Calculated properties

When α-BeSO4 is calculated with G0W0 from r2SCAN, the calculated Eg^G₀W₀ is 11.17 eV.